First-principles data

Compound, Space group, Case, Functional, Result
hexagonal Mg(OH)Cl, P6_3mc, -, HSE06+D3, calculated electronic band gap 6.03 eV
beta-Ga2O3, -, nearest-neighbor Li(Ga)–F(O) pair, PBE0, E_bind (positive means attraction) for F(O) (q = +1) + Li(Ga) (q = +1) -> (F(O)–Li(Ga)) (q = +2) 0.33 eV; E_bind (positive means attraction) for F(O) (q = +1) + Li(Ga) (q = 0) -> (F(O)–Li(Ga)) (q = +1) 1.08 eV; E_bind (positive means attraction) for F(O) (q = +1) + Li(Ga) (q = -1) -> (F(O)–Li(Ga)) (q = 0) 1.37 eV; E_bind (positive means attraction) for F(O) (q = +1) + Li(Ga) (q = -2) -> (F(O)–Li(Ga)) (q = -1) 1.64 eV